DFT results

crystal	space group	functional	remark	result
YNi2Al	P4/mmm	r²SCAN	-	in-plane ρ0 × λ (⊥ c) 9.555 10⁻¹⁶ Ω m²; ρ × λ parallel to the c axis 8.523 10⁻¹⁶ Ω m²
Sc5AgAu4	P4/mmm	AM05	doubtful: it includes the strain energy of another functional's geometry	formation energy -0.72 eV atom⁻¹
Ba7Ga(BO3)6	R-3	r²SCAN	-	absolute value of eQV_zz/h at the boron nucleus 2.55 MHz; maximum boron nuclear quadrupole resonance (NQR) frequency 1.28 MHz
CrCoPt2	P4/mmm	r²SCAN	-	average Bader volume of Cr 9.7 Å^3; average Bader volume of Co 10.6 Å^3; average Bader volume of Pt 17.8 Å^3
TiRhIrSn	I-4m2	r²SCAN	-	compression modulus 220 GPa
Ca2Al2SiO7	P2_1	r²SCAN	-	r.m.s. amplitude of vibration of calcium parallel to the a axis at 298 K 0.086 angstrom; u_rms(Ca) along b at 298 K 0.100 angstrom; rms thermal displacement of Ca atoms parallel to c at 298 K 0.103 angstrom; r.m.s. amplitude of vibration of aluminum parallel to the a axis at 298 K 0.073 angstrom; u_rms(Al) along b at 298 K 0.070 angstrom; rms thermal displacement of Al atoms parallel to c at 298 K 0.068 angstrom
Ho3CoO6	Cmc21	r2SCAN+U	-	shear elastic modulus 59 GPa; elastic modulus 156 GPa
Li4MnVW2O12	P1	HSE	-	size of the largest magnetic moment inside any manganese atomic sphere 3.30 μ_B